When the (001) surface of HfZr2Cr2N5 (C2/m) (9.8 Å film) is calculated with DFT (r2SCAN) (remark: doubtful), the E<sub>surf</sub> is 1.6 J/m^2.
When orthorhombic RuSeS (Pmn2<sub>1</sub>) is calculated with DFT (r2SCAN), the density of states effective mass for electrons is 0.90 mₑ, the conduction band effective density of states N<sub>c</sub> at 300 K is 2.1e+19 per cm³, the energy distance from the lowest conduction band to the next is 0.80 eV, the effective mass of holes is 1.0 mₑ, the density-of-states mass m<sub>d</sub>* for holes is 2.4 mₑ and the effective DOS N<sub>v</sub> (T = 300 K) is 9.2e+19 per cm³.
We ran hybrid DFT (HSE06) on a Fe atom occupying a vanadium lattice site in triclinic Hf<sub>2</sub>VTe<sub>6</sub> (P-1) (1 in 4) and found that its electronic DOS in a window of about ±0.4 eV centered on the Fermi energy is 0.234 states/eV per atom, its spin polarization around the Fermi energy is 35.74 %, its net spin magnetic moment per cell is 8.869 μB and its largest single-site spin moment (m<sub>max</sub>) is 3.551 μB.
We ran HSE06 + spin-orbit coupling on HfSnS3 (Pnma) and found that its intrinsic a-axis conductivity per unit relaxation time (σ<sub>a</sub>/τ) at T = 900 K is 0.00018 ×10¹⁸ per Ω m s, its relaxation-time-normalized electrical conductivity of the undoped crystal parallel to the b axis at 900 K is 0.00064 ×10¹⁸ per Ω m s and its intrinsic c-axis conductivity normalised by the relaxation time τ at 900 K is 0.00010 ×10¹⁸ per Ω m s.
When AuCrSnTe5 (P21/m) is calculated with r²SCAN+rVV10, the average volume per atom is 27 Å3/atom.
We ran r²SCAN+U on triclinic Ca<sub>2</sub>La<sub>8</sub>Cr<sub>5</sub>Ti<sub>5</sub>O<sub>30</sub> (P-1) and found that its energy above the ground-state hull is 11 meV/atom and its ρ<sub>calc</sub> is 6.06 g/cm³.
We ran hybrid DFT (HSE06) on tetragonal RhTaO<sub>4</sub> (I4<sub>1</sub>md) and found that its ε<sub>∞</sub> is 6.05, its real part of the refractive index is 2.46, its double refraction is 0.136, its reflectance in the transparent region below the gap is 0.178 and its electronic dipole polarizability is 10.1 Å³ per formula unit.
We ran r²SCAN + spin-orbit coupling on CB electrons in Tl2PtCl6 (Fm-3m) and found that its peak τ-scaled power factor σS²/τ at 300 K is 9.6 ×10¹⁰ W/(m K² s), its peak τ-scaled power factor σS²/τ at 600 K is 24 ×10¹⁰ W/(m K² s) and its peak τ-scaled power factor σS²/τ at 900 K is 34 ×10¹⁰ W/(m K² s).
We ran DFT (r2SCAN) on the (100) surface of CsSO3F (P21/c) (ending in O over O and CsS) and found that its O surface-atom displacement along the outward normal, referenced to the slab center is -0.13 angstrom.
We ran DFT (r2SCAN) on tetragonal Ba<sub>2</sub>ZnSe<sub>2</sub>F<sub>2</sub> (P-4m2) and found that its shortest Zn–Se distance is 2.53 angstrom and its shortest Ba–F distance is 2.63 angstrom.
When orthorhombic HoCoSn (Pnma) is calculated with DFT (r2SCAN), the magnitude of the Co spin magnetic moment with spin-orbit coupling, excluding 4f moments is 1.60 μB.
We ran r²SCAN+rVV10 on monoclinic C<sub>10</sub>H<sub>6</sub>Br<sub>2</sub>Cl<sub>2</sub>CuI<sub>2</sub>N<sub>2</sub> (C2/c) and found that its energy above the ground-state hull is 307 meV/atom, its cohesive energy is 4.55 eV atom⁻¹, its ρ<sub>calc</sub> is 2.93 g/cm³ and its formation energy with SOC is -0.013 eV atom⁻¹.
When trigonal TaTi<sub>2</sub>S<sub>5</sub>Se (P3m1) is calculated with rVV10, the lowest zone-center optical phonon frequency (negative if imaginary) is 18.75 cm⁻¹.
We ran DFT (r2SCAN) on hexagonal LaCdTl (P6<sub>3</sub>/mmc) and found that its orbital-resolved DOS at E<sub>F</sub> for La 5d (eV⁻¹ per La atom) is 0.81, its orbital-resolved DOS at E<sub>F</sub> for La 4f (eV⁻¹ per La atom) is 0.075, its orbital-resolved DOS at E<sub>F</sub> for Cd 4d (eV⁻¹ per Cd atom) is 0.014, its orbital-resolved DOS at E<sub>F</sub> for Tl 6s (eV⁻¹ per Tl atom) is 0.010 and its orbital-resolved DOS at E<sub>F</sub> for Tl 6p (eV⁻¹ per Tl atom) is 0.44.
When monoclinic Al<sub>2</sub>TiCl<sub>8</sub> (P2<sub>1</sub>/c) is calculated with hybrid DFT (HSE06), the calculated VBM–CBM gap is 3.2 eV.
We ran r²SCAN+rVV10 on a self-trapped electron polaron in orthorhombic Cu<sub>2</sub>CdSiTe<sub>2</sub>Se<sub>2</sub> (Fmm2) (remark: no self-trapped carrier was found) and found that its self-trapping energy is 0.00 eV.
We ran DFT (r2SCAN) on hexagonal CaMgAu (P-62m) and found that its calculated E<sub>g</sub> (with SOC) is 0.00 eV.
When trigonal TlBiCoF<sub>6</sub> (P3) is calculated with r²SCAN+U, the shortest Co–F distance is 2.03 angstrom, the shortest Bi–F distance is 2.20 angstrom and the shortest Tl–F distance is 2.71 angstrom.
When monoclinic SnV<sub>2</sub>Br<sub>6</sub> (C2/m) is calculated with r²SCAN+U+rVV10, the shortest V–Br distance is 2.65 angstrom and the shortest Sn–Br distance is 2.95 angstrom.
When O vacancy in Ba4SrSn5O15 (R-3m) (site 9e at 0.5 0 0) is calculated with r²SCAN with HSE06 band edges (remark: further charges may be stable; The perfect crystal gains by a distortion that a defect or a carrier set off in another calculation, so it is probably unstable at 0 K, and these numbers are for the undistorted form), the no. of unpaired electrons for defect charge +2 is 0.00, the no. of unpaired electrons for defect charge +1 is 1 and the no. of unpaired electrons for defect charge 0 is 0.00.
We ran DFT (r2SCAN) on trigonal Ba<sub>3</sub>P<sub>6</sub>O<sub>6</sub>N<sub>8</sub> (P-3) and found that its density of states effective mass for electrons is 2.1 mₑ, its conduction band effective density of states N<sub>c</sub> at 300 K is 7.9e+19 per cm³, its energy distance from the lowest conduction band to the next is 0.27 eV, its effective mass of holes is 1.4 mₑ, its density-of-states mass m<sub>d</sub>* for holes is 3.2 mₑ and its effective DOS N<sub>v</sub> (T = 300 K) is 1.4e+20 per cm³.
When the (20-23) facet of NiAs-type TiSb is calculated with DFT (r2SCAN), the E<sub>surf</sub> is 1.1 J/m^2.
We ran DFT (r2SCAN) on tetragonal BaPd<sub>2</sub>GaSn (P4/nmm) and found that its occupation n_5p per Ba atom is 6.0, its occupied Ba 5p band center relative to the Fermi level is -13.46 eV, its occupation n_4d per Pd atom is 9.4, its occupied Pd 4d band center relative to the Fermi level is -3.17 eV, its occupation n_4s per Ga atom is 1.4 and its occupied Ga 4s band center relative to the Fermi level is -6.14 eV.
We ran r²SCAN with HSE06 band edges on interstitial O in Na2Te2O5 (C2/c) (in the growth that favours it most) (remark: further charges may be stable) and found that its ΔH<sub>f</sub> (E<sub>F</sub> = E<sub>VBM</sub> + E<sub>g</sub>/2) is 1.03 eV.